Within the filling of voids (the only filling that fitted), Sr4Fe4O11 [Cmmm, #65] (element: F) is found to have a F atoms taken up per formula unit of 1.